Computed values

When Lu₃SnC (Pm-3m) is calculated with r²SCAN+rVV10, harmonic, at constant volume, the harmonic heat capacity C_V at 298 K (r2SCAN) is 113.0 J/(mol K).
We ran r2SCAN meta-GGA on SrNiZn3 (Cmcm) and found that its E_hull is 64 meV per atom, its cohesive energy is 2.37 eV per atom, its N(E_F) is 0.47 per eV per atom, its γ_band is 5.50 mJ/(mol K²) and its calculated density is 6.24 g cm⁻³.
We ran r2SCAN meta-GGA on Ba₂CdWO₆ (I4/m) and found that its lowest ω_opt(Γ) (< 0 if imaginary) is 38.37 cm^-1, its mean coefficient of linear thermal expansion at room temperature is 9.976 ppm/°C, its average Grüneisen parameter at room temperature is 1.708, its Cp (300 K) is 209.4 J/(mol K) and its 298.15 K entropy is 266.6 J/(mol K).
We ran r²SCAN+rVV10 on BiCuSe2 (Pnma) and found that its lattice vibrational entropy at 50 K is 33.6 J/(mol K), its lattice vibrational entropy at 100 K is 76.4 J/(mol K), its lattice vibrational entropy at 200 K is 136.0 J/(mol K), its lattice vibrational entropy at 298 K is 174.0 J/(mol K), its lattice vibrational entropy at 600 K is 242.4 J/(mol K) and its lattice vibrational entropy at 1000 K is 293.2 J/(mol K). When BiCuSe2 (phase not stated) is measured, the standard entropy is 189.8 J/(mol K) (298 K, EMF).
We ran r²SCAN+U+rVV10 on CuIBr (P2₁/c) and found that its E_hull is 58 meV per atom, its N(E_F) is 0.64 per eV per atom, its γ_band is 4.56 mJ/(mol K²), its calculated density is 5.12 g cm⁻³ and its formation energy with SOC is -0.297 eV per atom.
We ran r²SCAN, harmonic on Sr₄H₂O₃ (R-3m) and found that its r2SCAN first phonon gap ω_top/ω_bottom (no gap = 1) is 1.43, its DFT-r2SCAN zero point energy is 66.1 meV per atom and its DFT (r2SCAN) vibrational entropy at T = 298 K is 214.2 J/(mol K).
When alpha-cristobalite SiO₂ (P4₁2₁2) is calculated with r²SCAN, harmonic, at constant volume, the harmonic heat capacity C_V at 298 K (r2SCAN) is 44.1 J/(mol K). Experimentally, it has a heat capacity of 45 J/(mol K) (low cristobalite, 298 K).
When ZrAl₂Ge (I4/mmm) is calculated with r2SCAN meta-GGA, the lowest ω_opt(Γ) (< 0 if imaginary) is 79.05 cm^-1, the mean coefficient of linear thermal expansion at room temperature is 11.22 ppm/°C, the in-plane (⊥ c) coefficient of linear thermal expansion at room temperature is 9.201 ppm/°C, the CTE ∥ c at room temperature is 15.27 ppm/°C, the average Grüneisen parameter at room temperature is 1.709 and the Cp (300 K) is 93.96 J/(mol K).
When TaWV₂Ge₂ (P4mm) is calculated with PBEsol+DMFT, the Sommerfeld parameter γ is 13.374 mJ/(mol K²).
When CaPd₈Cu₄ (I4/mmm) is calculated with r2SCAN meta-GGA, the E_hull is 6 meV per atom, the cohesive energy is 4.13 eV per atom, the N(E_F) is 0.65 per eV per atom, the γ_band is 19.8 mJ/(mol K²) and the calculated density is 9.79 g cm⁻³.
We ran r2SCAN meta-GGA on Al3Ge (Pm-3m) and found that its E_hull is 170 meV per atom, its cohesive energy is 3.49 eV per atom, its N(E_F) is 0.36 per eV per atom, its γ_band is 3.40 mJ/(mol K²) and its calculated density is 3.86 g cm⁻³.
When Hf2Mn3Fe (R-3m) is calculated with PBEsol+DMFT, the Sommerfeld parameter γ is 46.602 mJ/(mol K²).
When aluminogermanate sodalite Na₄Al₃Ge₃O₁₂Cl is calculated with r2SCAN meta-GGA, the lattice vibrational entropy at 50 K is 34 J/(mol K), the lattice vibrational entropy at 100 K is 126 J/(mol K), the lattice vibrational entropy at 200 K is 310 J/(mol K), the lattice vibrational entropy at 298 K is 460 J/(mol K), the lattice vibrational entropy at 600 K is 794 J/(mol K) and the lattice vibrational entropy at 1000 K is 1067 J/(mol K).
We ran r2SCAN meta-GGA on Mg6Ge2Si (P-62m) and found that its E_hull is 97 meV per atom, its cohesive energy is 2.73 eV per atom, its N(E_F) is 0.14 per eV per atom, its γ_band is 3.06 mJ/(mol K²) and its calculated density is 2.98 g cm⁻³.
When Ca₂NbWO₆ (P2₁/c) is calculated with r²SCAN+U, the heat capacity at constant volume (50 K) is 27 J/(mol K), the heat capacity at constant volume (100 K) is 84 J/(mol K), the heat capacity at constant volume (200 K) is 161 J/(mol K), the heat capacity at constant volume (298 K) is 198 J/(mol K), the heat capacity at constant volume (600 K) is 234 J/(mol K) and the heat capacity at constant volume (1000 K) is 243 J/(mol K).
We ran PBEsol+DMFT on ordered Hf₀.₅Zr₀.₅Co₂ (P-3m1) and found that its Sommerfeld parameter γ is 21.936 mJ/(mol K²).
When Zr₂NbC₃ (Pnma) is calculated with r2SCAN meta-GGA, the E_hull is 14 meV per atom, the cohesive energy is 7.66 eV per atom, the N(E_F) is 0.25 per eV per atom, the γ_band is 3.54 mJ/(mol K²) and the calculated density is 6.95 g cm⁻³.
We ran r2SCAN meta-GGA on Ti₆CuBi₂ (P-62m) and found that its E_hull is 39 meV per atom, its cohesive energy is 4.23 eV per atom, its N(E_F) is 0.69 per eV per atom, its γ_band is 14.58 mJ/(mol K²), its calculated density is 7.61 g cm⁻³ and its formation energy with SOC is -0.143 eV per atom.
When Mo₂O₃ (R-3c) is calculated with PBEsol+DMFT, the Sommerfeld parameter γ is 1.235 mJ/(mol K²).
When Ca₅Ga₂N₄ (Cmce) is calculated with r2SCAN meta-GGA, the gravimetric heat capacity (T = 300 K) is 0.602 J/(g K) and the C_el is 1 J/(mol K).
When Gd₂MoO₃(SeO₃)₃ (P-1) is calculated with r2SCAN meta-GGA, the lattice vibrational entropy at 50 K is 27 J/(mol K), the lattice vibrational entropy at 100 K is 99 J/(mol K), the lattice vibrational entropy at 200 K is 248 J/(mol K), the lattice vibrational entropy at 298 K is 373 J/(mol K), the lattice vibrational entropy at 600 K is 639 J/(mol K) and the lattice vibrational entropy at 1000 K is 855 J/(mol K).
When Zr₁₁Sb₁₈ (I-42d) is calculated with r2SCAN meta-GGA, the E_hull is 23 meV per atom, the cohesive energy is 4.40 eV per atom, the N(E_F) is 0.30 per eV per atom, the γ_band is 20.6 mJ/(mol K²), the calculated density is 7.55 g cm⁻³ and the formation energy with SOC is -0.663 eV per atom.
When Ba3Pd4Ag2 (C2/m) is calculated with r2SCAN meta-GGA, the E_hull is 94 meV per atom, the cohesive energy is 3.57 eV per atom, the N(E_F) is 0.38 per eV per atom, the γ_band is 8.10 mJ/(mol K²) and the calculated density is 7.19 g cm⁻³.
When Cu₄Au₅Zn₄ (I4/m) is calculated with r2SCAN meta-GGA, the E_hull is 21 meV per atom, the cohesive energy is 3.10 eV per atom, the N(E_F) is 0.26 per eV per atom, the γ_band is 7.9 mJ/(mol K²), the calculated density is 13.06 g cm⁻³ and the formation energy with SOC is -0.145 eV per atom.
We ran r²SCAN+rVV10, harmonic, at constant volume on MgCdTe2 (P-4m2) and found that its harmonic heat capacity C_V at 298 K (r2SCAN) is 95.6 J/(mol K).
We ran PET-OMAD-S (machine-learned potential) on Sr₂BiI (R-3m) and found that its 298.15 K entropy is 211.08 J/(mol K).
We ran PBEsol+DMFT on delta-Al₃Ni₂ and found that its Sommerfeld parameter γ is 3.365 mJ/(mol K²).
We ran r2SCAN meta-GGA on LaIrAs (P6₃/mmc) and found that its E_hull is 92 meV per atom, its cohesive energy is 5.77 eV per atom, its N(E_F) is 0.98 per eV per atom, its γ_band is 6.93 mJ/(mol K²), its calculated density is 10.12 g cm⁻³ and its formation energy with SOC is -1.121 eV per atom.
We ran r2SCAN meta-GGA on Sc₇Cu₂Te₂ (Imm2) and found that its E_hull is 18 meV per atom, its cohesive energy is 4.28 eV per atom, its N(E_F) is 0.76 per eV per atom, its γ_band is 19.7 mJ/(mol K²), its calculated density is 4.76 g cm⁻³ and its formation energy with SOC is -0.590 eV per atom.
We ran r2SCAN meta-GGA on K4Cu3PdF12 (Im-3m) and found that its E_hull is 17 meV per atom, its cohesive energy is 3.79 eV per atom, its N(E_F) is 0.16 per eV per atom, its γ_band is 7.6 mJ/(mol K²) and its calculated density is 4.19 g cm⁻³.
We ran r2SCAN meta-GGA on ZrRuPtIn (I-4m2) and found that its E_hull is 29 meV per atom, its cohesive energy is 5.72 eV per atom, its N(E_F) is 0.25 per eV per atom, its γ_band is 2.40 mJ/(mol K²), its calculated density is 12.09 g cm⁻³ and its formation energy with SOC is -0.696 eV per atom.
When Heusler TiCo₂Sn is calculated with PBEsol+DMFT, the Sommerfeld parameter γ is 25.996 mJ/(mol K²).